| Crystal | Symmetry | Theory | Remark | Result |
|---|---|---|---|---|
| hausmannite (Mn₃O₄) | - | PBE+D3 | D3 may have made this false | conventional cell volume 309.4 Å³; number of formula units Z 4 |
| CrSi2-type NbGe₂ | - | r2SCAN-L | - | conventional cell volume (Z = 3) 146.5 Å³ |
| CuPtSe₂ | P3m1 | r2SCAN+rVV10 | - | conventional cell volume (Z = 1) 81.92 Å³ |
| LaPd₄Zn₂ | I4/mmm | GGA-PBEsol | - | conventional cell volume 233.7 Å³; number of atoms in the cell 14 |
| C15 HoIr₂ | - | HSEsol | - | conventional cell volume 410.9 Å³; number of formula units Z 8 |
| NbN | I4₁md | MACE-MPA-0 (machine-learned potential) | - | conventional cell volume (8 atoms) 88.02 Å³ |
| Cs₂Rb₂NaLi₃S₄ | Fmm2 | GGA-PBEsol | - | conventional cell volume 1208 Å³; number of formula units Z 4 |
| Fe₂CoPd | R3̄m | PET-OMat-S (machine-learned potential) | - | conventional cell volume (hexagonal axes, Z = 3) 151.6 Å³ |
| Ti₂O₃ | R3̄m | PBE+U | doubtful: it relaxed to a cell whose proportions differ from the given one's by over 8% | conventional cell volume (hexagonal axes) 339.7 Å³; number of atoms in the cell 15; volume per atom 22.64 Å³ |
| TaTe | P4/nmm | r2SCAN+rVV10 | - | conventional cell volume (4 atoms) 95.08 Å³ |
| Sr₂NbGaO₆ | Fm3̄m | MACE-MPA-0 (machine-learned potential) | - | conventional cell volume 511.2 Å³; number of atoms in the cell 40 |
| Au₂AsPS₈ | C2 | r²SCAN | - | conventional cell volume (24 atoms) 574.2 Å³; volume per atom 23.92 Å³ |
| CdHgS2 | Cm | GGA-PBEsol | - | conventional cell volume 600.7 Å³; number of formula units Z 6 |
| Ca₂MnN₃ | P1̄ | GGA-PBEsol | - | conventional cell volume (Z = 2) 156.3 Å³ |
| tetragonal PbTiO₃ | - | PET-MAD-S 1.6 (machine-learned potential) | - | conventional cell volume (5 atoms) 65.36 Å³ |
| ScAgCuIn | F-43m | GGA-PBEsol | - | conventional cell volume (Z = 4) 276.3 Å³; volume per atom 17.27 Å³ |
| Ba2TiSnO6 | Fm-3m | r²SCAN | - | conventional cell volume 536.2 Å³; number of formula units Z 4; volume per atom 13.40 Å³ |
| Sn2GeS3 | P-3m1 | GGA-PBE | - | conventional cell volume 141.5 Å³; number of atoms in the cell 6; volume per atom 23.58 Å³ |
| Ag2Se | I4/mmm | GGA-PBE | - | conventional cell volume 133.7 Å³; number of atoms in the cell 6 |
| Ga₂AlNP₂ | Imm2 | PW91 | - | conventional cell volume 205.4 Å³; number of atoms in the cell 12 |
| cubic PbHfO₃ | - | GGA-PBE | - | conventional cell volume 71.60 Å³; number of formula units Z 1 |
| Li2CdZrF8 | I-4 | r²SCAN | - | conventional cell volume (Z = 2) 271.7 Å³ |
| BaSrPb₂Se₄ | P2/m | LDA | - | conventional cell volume 237.2 Å³; number of formula units Z 1 |
| Zr₄AgZn | P4/mmm | GGA-PBEsol | - | conventional cell volume 120.5 Å³; number of formula units Z 1 |